Calculated properties

| compound | space group | system | functional | remark | result | lab value |
|---|---|---|---|---|---|---|
| Ba2Cu3O4F2 | I4/mmm | at 300 K | r²SCAN | - | frequency below which heat is carried (50%) 111 cm-1; frequency below which heat is carried (90%) 432 cm-1 | - |
| anti-Ruddlesden-Popper Ba₄Bi₂O | - | - | r²SCAN with spin–orbit coupling | The undoped crystal's own electrons and holes change the coefficient by 10 μV/K or more up to 10¹⁸ per cm³ at 600 K and up to 10¹⁹ at 900 K, and the second set's often at heavier doping and lower temperature too. Those values hang on the gap, and on giving electrons and holes the same relaxation time. r2SCAN usually makes a gap too narrow. HSE06 gives these bands a gap of 0.48 eV | undoped Seebeck coefficient (a, 300 K) 81 μV/K; undoped Seebeck coefficient (a, 600 K) 43 μV/K; undoped Seebeck coefficient (a, 900 K) 21 μV/K; undoped Seebeck coefficient (c, 300 K) -500 μV/K; undoped Seebeck coefficient (c, 600 K) -350 μV/K; undoped Seebeck coefficient (c, 900 K) -240 μV/K | - |
| Sc₂Rh₁₂Si₇ | P3̄ | - | r²SCAN | - | interband ε2 (0.5 eV) 60; interband ε2 (0.75 eV) 53; interband ε2 (1 eV) 49; interband ε2 (1.25 eV) 39; interband ε2 (1.5 eV) 34; interband ε2 (2 eV) 24 | - |
| Rb₂KNaH₄ | Cmcm | - | r²SCAN | - | distance to the next valence band 0.00 eV | - |
| SnSi2O6 | C222 | +2.4% biaxial strain in the (001) plane, other dimensions held | HSE06@PBE | - | calculated band gap 5.0 eV | - |
| InAl₂P₃ | Cc | T = 300 K | r²SCAN | - | frequency below which heat is carried in 100 nm grains (50%) 83 cm-1; frequency below which heat is carried in 100 nm grains (90%) 214 cm-1 | - |
| BaCaAuGa | R3m | - | r²SCAN | - | phonon-limited resistivity at 300 K 60 μΩ cm | - |
| MnTaO₄ | C2/m | T = 300 K | r²SCAN+U | - | frequency below which heat is carried (50%) 63 cm-1; frequency below which heat is carried (90%) 180 cm-1 | - |
| Li₂TaNbO₆ | P4mm | - | r²SCAN | - | largest Pockels coefficient 19.7 pm/V; largest n3r 163 pm/V; largest n3r over the permittivity along the field 8.18 pm/V | - |
| face-centered cubic Al(100)/cubic CsPbCl₃(100) | - | - | r²SCAN+rVV10 with HSE06 band edges | this method failed a lab check: a barrier's change between two metals on one substrate | hole barrier 0.795 eV | - |
| SrV₄O₁₀ | P1̄ | (010) slab, VO₂ termination above O | r²SCAN+U | - | surface energy 0.9 J/m2 | - |
| CsBiP₂S₆ | P2₁ | - | r²SCAN+rVV10 | - | energy above hull 0.0 meV/atom; cohesive energy 3.54 eV/atom; density 3.76 g/cm³; formation energy with spin-orbit coupling -0.619 eV/atom | - |
| LaCuGe₂ | R3̄m | - | HSE06 | - | lowest optical phonon at the zone centre (negative if imaginary) 98.03 cm⁻¹ | - |
| Pb₄ZrTi₃O₁₂ | I4mm | zirconium antisite on the titanium site (ZrTi), Wyckoff 2a (0, 0, 0.77), at the chemical potential limit that most favors the defect | r²SCAN with HSE06 band edges | - | formation energy with Fermi level at valence band top (charge +2) 0.89 eV; formation energy with Fermi level at valence band top (charge 0) 0.00 eV | - |
| SrZrPt2Zn2 | P-3m1 | - | r²SCAN | - | elastic constant (C11) 151 GPa; elastic constant (C12) 103 GPa; elastic constant (C13) 51.3 GPa; elastic constant (C33) 101 GPa; elastic constant (C44) 20.7 GPa; elastic constant (C14) 3.0 GPa | - |
| Mg3WRh4 | P4/mmm | - | r²SCAN | - | width of hyperbolic range 0.00 eV; mean interband ε2 from 800 to 2500 nm 37 | - |
| La₆BO₆N₃ | Cmcm | electrons in the conduction band | r²SCAN with spin–orbit coupling | - | Seebeck coefficient at 300 K (doping 1e+18 per cm³) -476 μV/K; Seebeck coefficient at 300 K (doping 1e+19 per cm³) -280 μV/K; Seebeck coefficient at 300 K (doping 1e+20 per cm³) -102 μV/K | - |
| Ru3Sn4Sb3 | Im-3m | - | HSE06 | - | calculated band gap 0.3 eV | - |
| NbRh₆Ir₂ | C2/m | Mössbauer signal from 193Ir nuclei | r²SCAN | - | isomer shift against Ir metal (Ir) 0.84 mm/s | - |
| CsRb2K2P4 | C2/m | - | HSE06 | - | calculated band gap 0.6 eV | - |
| YZn₉In₂ | R3̄m | - | r²SCAN | - | width of hyperbolic range 0.00 eV; mean interband ε2 from 800 to 2500 nm 84 | - |
| K₂Li₂PuSe₄ | C2/m | - | r²SCAN+rVV10 shifted to the HSE06 gap | - | refractive index at long wavelengths 2.34; electronic permittivity 5.49; refractive index at 589 nm 2.68; birefringence at long wavelengths 0.251; birefringence at 589 nm 0.315; onset of direct absorption at 1 per μm 1.70 eV | - |
| CoNi₇Si₂Ge₂ | Pm | iron dopant on a nickel site (FeNi) (next to 1 Co, 1 Ge, 7 Ni and 4 Si), substituted fraction x = 1/14 | r²SCAN+rVV10 | - | substitution energy 1.0 eV | - |
| Rb₃PuO₄ | P2/c | - | r²SCAN shifted to the HSE06 gap | - | refractive index at long wavelengths 1.84; electronic permittivity 3.38; refractive index at 589 nm 1.89; birefringence at long wavelengths 0.132; birefringence at 589 nm 0.156; Abbe number 17 | - |
| tetragonal scheelite BiVO4 | I41/a | - | PBE | - | static dielectric constant 84 | BiVO4 (C2/c): static permittivity = 68 (ceramic, microwave frequency) |
| C₁₅H₁₄N₂O | P1̄ | - | r²SCAN+rVV10 | - | elastic constant (C24) -0.6 GPa; elastic constant (C25) 0.4 GPa; elastic constant (C26) -2.9 GPa; elastic constant (C34) 1.0 GPa; elastic constant (C35) -4.5 GPa; elastic constant (C36) -0.7 GPa | - |
| LiN₃ | C2/m | (100) slab, N termination above LiN | r²SCAN | - | surface energy 0.2 J/m2 | - |
| BaHfV₂O₈ | P3̄m1 | - | DSH | - | calculated smallest direct gap 6.376 eV | - |
| Ti₃Ta | Imm2 | - | r²SCAN | - | net magnetic moment 0.0 μB/atom | - |
| potassium sodalite (K₄Al₃Si₃O₁₂Cl) | - | - | r²SCAN | - | static dielectric constant 4 | - |
| Ca3PdAg2 | Cmmm | - | r²SCAN | - | electrons per atom (filled shells, Pd 4d) 9.7; band centre from the Fermi level (filled shells, Pd 4d) -2.84 eV; electrons per atom (filled shells, Ag 4d) 9.9; band centre from the Fermi level (filled shells, Ag 4d) -5.14 eV | - |
| pyrochlore Tl₂Pt₂O₇ | - | - | r²SCAN | - | mean Bader basin volume (Tl) 15.3 Å³; mean Bader basin volume (Pt) 12.6 Å³; mean Bader basin volume (O) 10.9 Å³ | - |